Calculated properties

## InGaN2 (space group #160)
PBEsol on HSE06 bands + spin-orbit coupling results
300 K ab-plane hole mobility μh: 111.2 cm² V⁻¹ s⁻¹
hole mobility along the c axis at 300 K: 34.17 cm² V⁻¹ s⁻¹
μh along the stress axis at 300 K: 34.17 cm² V⁻¹ s⁻¹
μp (⊥ stress, avg., 300 K): 111.2 cm² V⁻¹ s⁻¹

## B3As2Sb (space group #156)
DFT (PBEsol) results
a-axis length: 3.485 angstrom
lattice parameter c: 8.547 angstrom
calculated density: 5.614 g/cm³
⟨dNN⟩: 2.088 angstrom

## Ba2AsCl (space group R-3m)
DFT (PBEsol) results
wavenumber of the lowest-lying optical phonon at the Brillouin zone centre (negative if imaginary): 74.02 1/cm

## Bi2InO4Br (space group #123)
r2SCAN, with polar phonons by Feynman's polaron results
effective mass of the large electron polaron: 0.332 m₀